crystal; symmetry; theory; elastic constant (C11) [GPa]; elastic constant (C12) [GPa]; elastic constant (C13) [GPa]; elastic constant (C33) [GPa]; elastic constant (C44) [GPa]; elastic constant (C14) [GPa]
Hf₃NbZn₈; R3m; r²SCAN; 232; 82.2; 76.7; 231; 73.3; 3.2